Calculated properties

Calculations on Ta3CoAl2C in Fd-3m with r2SCAN yield a net moment of 0.00 μB per atom.
Calculations on hexagonal Ni2HfGa in No. 194 with r2SCAN yield an interband ε2 (0.5 eV) of 20, an interband ε2 (0.75 eV) of 26, an interband ε2 (1 eV) of 29, an interband ε2 (1.25 eV) of 19, an interband ε2 (1.5 eV) of 17 and an interband ε2 (2 eV) of 11.
With r2SCAN+rVV10, we obtain for trigonal Sn2Sb2Te4S in No. 164 an exfoliation energy of 20.2 meV/Å², an exfoliation energy of 36 meV/atom and a layer ionisation energy of 4.76 eV.
Calculations on the S_{N}–Sn_{Ga} center in α-GaN with HSE06 (remark: shallow levels aren't counted) yield a highest stable charge of 2 e and a lowest stable charge of 1 e.
With r2SCAN+rVV10 shifted to the HSE06 gap, we obtain for monoclinic TlSrTaS4 in No. 11 a refractive index at 589 nm (along b) of 2.46, a refractive index at 589 nm (at 10° from c) of 2.47 and a refractive index at 589 nm (nearly perpendicular to the bc plane) of 2.48.
Calculations on tetragonal Y2ZrO3 in No. 139 (same cell size and shape as Y2ZrN3) with r2SCAN yield a lowest optical phonon at the zone centre (negative if imaginary) of 111.3 cm⁻¹.
Calculations on orthorhombic SrPt2In in No. 51 with r2SCAN yield a resistivity times mean free path along worst axis of 19.5 ×10⁻¹⁶ Ω m².
Calculations on monoclinic HfS3 in No. 11 with r2SCAN+rVV10 yield an electrons per atom (filled shells, Hf 5d) of 2.7, an electrons per atom (filled shells, S 3p) of 4.4 and a band centre from the valence band top (filled shells, S 3p) of -2.91 eV.
Calculations on the CsCl-type MgAu (100) surface (top layer a half layer of Au, then Mg) with r2SCAN yield an outer atoms move out from slab middle (Au) of -0.12 Å.
Calculations on monoclinic Si2Ge2N4SO in No. 8 (1/1 superlattice) with SevenNet-l3i5 (machine-learned potential) yield a shear modulus (Hill average) of 61.29 GPa, a Young's modulus (Hill average) of 150.9 GPa, a highest zone-centre vibration of the computed cell of 896.7 cm⁻¹, a Poisson's ratio (Hill average) of 0.231, a longitudinal speed of sound in a polycrystal of 6.967 km/s and a transverse speed of sound in a polycrystal of 4.120 km/s.
With r2SCAN, we obtain for orthorhombic BaIn2Ga in No. 38 an interband ε2 (0.5 eV) of 65, an interband ε2 (0.75 eV) of 55, an interband ε2 (1 eV) of 42, an interband ε2 (1.25 eV) of 32, an interband ε2 (1.5 eV) of 27 and an interband ε2 (2 eV) of 29.
Calculations on rhombohedral Mg2NiAu3 in No. 166 with r2SCAN yield a lowest optical phonon at the zone centre (negative if imaginary) of -38.88 cm⁻¹.
Calculations on tetragonal Zr2CrAu in No. 123 with PBEsol+DMFT yield a largest lasting moment of a d shell in the paramagnet of 0.502 μB, a largest instantaneous moment of a d shell of 1.970 μB and a mass enhancement of the quasiparticles of 1.217.
Calculations on Cu3Au(111) on MoSi-ended Mo3Si(001) (A15 structure) with r2SCAN+rVV10 yield a work of separation of 3.35 J/m², a work of adhesion (at most twice the metal's surface energy) of 3.26 J/m², a contact angle of 0 degrees and a spacing of 2.06 Å.
With r2SCAN, we obtain for Y5RhAu2 in Pbam a states at the Fermi level per eV per atom of its element (Y 4d) of 0.92, a states at the Fermi level per eV per atom of its element (Rh 4d) of 0.11 and a states at the Fermi level per eV per atom of its element (Au 5d) of 0.068.
Calculations on the tetragonal PtInTaO6 (100) surface in No. 102 with r2SCAN yield a surface energy of 1.51 J/m².
With r2SCAN, we obtain for trigonal K3PaNb2O9 in No. 164 an energy of formation of -2.96 eV per atom.
With r2SCAN, we obtain for Ta4Ir5Sb5 in I-4 a Miller ratio of 0.000 pm/V.
With r2SCAN, we obtain for the tetragonal Sc3As2Te (001) surface in No. 139 a surface energy of 0.48 J/m².
Calculations on tetragonal Ac2RuO5 in No. 87 with r2SCAN yield a mean Bader charge (Ac) of 2.31 e, a mean Bader charge (Ru) of 1.59 e and a mean Bader charge (O) of -1.24 e.
Calculations on monoclinic TlUO3F in No. 11 with r2SCAN shifted to the HSE06 gap yield a refractive index at 589 nm (at 56° from c) of 2.08, a refractive index at 589 nm (along b) of 2.11 and a refractive index at 589 nm (at 19° from a) of 2.22.
Calculations on cubic Cs2NaInH6 in No. 225 with r2SCAN yield a lowest optical phonon at the zone centre (negative if imaginary) of 74.42 cm⁻¹, a mean electronic relative permittivity of 3.618, a long-wavelength refractive index (mean over directions) of 1.902 and a birefringence (extraordinary less ordinary index) of 0.000.
Calculations on Pm-3n V3Sb(100) on Fm-3m PbS(100) with r2SCAN+rVV10 with HSE06 band edges (remark: this method failed a lab check: a barrier's change between two metals on one substrate) yield a hole barrier of 0.34 eV.
With r2SCAN, we obtain for tetragonal Ba2Mg3AuSn4 in No. 115 a unscreened plasma energy of free electrons of 3.51 eV, a least unscreened plasma energy over polarisations of 2.18 eV, a lowest plasmon of 11.22 eV, a sunlight absorbed by an opaque piece of 45 %, a daylight through a 10 nm film of 25 % and a width of hyperbolic range of 0.34 eV.
Calculations on the monoclinic Y2RhSn (100) surface in No. 11 (5.8 Å thin film) with HSE06 (remark: doubtful: it includes the strain energy of another functional's geometry) yield a surface energy of 1.07 J/m².
With r2SCAN, we obtain for GaCrSe3 in Pnma a vibrational free energy (50 K) of 32 meV/atom, a vibrational free energy (100 K) of 28 meV/atom, a vibrational free energy (200 K) of 9 meV/atom, a vibrational free energy (298 K) of -21 meV/atom, a vibrational free energy (600 K) of -154 meV/atom and a vibrational free energy (1000 K) of -391 meV/atom.
With r2SCAN, we obtain for Mg4Ag2Zn3 in P-3m1 a nearest neighbours (Zn–Zn) of 2.68 Å, a nearest neighbours (Ag–Zn) of 2.69 Å, a nearest neighbours (Mg–Ag) of 2.79 Å and a nearest neighbours (Mg–Zn) of 2.81 Å.
With r2SCAN+U+rVV10, we obtain for orthorhombic CoI2F2 in No. 65 a density of 5.36 g/cm³.
With PBEsol, we obtain for monoclinic Cd2PbO4 in No. 12 (remark: without LO-TO splitting) a top optical phonon of 557 cm⁻¹.
Calculations on Sr3Ge2O7 in I4/mmm with r2SCAN yield a distance to the next valence band of 0.00 eV.
Calculations on cubic K2MnVF6 in No. 225 with r2SCAN+U yield an electrons per atom (filled shells, K 3p) of 6.0, a band centre from the valence band top (filled shells, K 3p) of -14.66 eV, an electrons per atom (filled shells, Mn 3d) of 5.2, a band centre from the valence band top (filled shells, Mn 3d) of -3.72 eV, an electrons per atom (filled shells, V 3d) of 3.4 and a band centre from the valence band top (filled shells, V 3d) of -0.83 eV.
Calculations on orthorhombic NiSi2P3 in No. 44 (ε_[001] = -3%, uniaxial) with r2SCAN yield a volume of 16.9 Å³ per atom.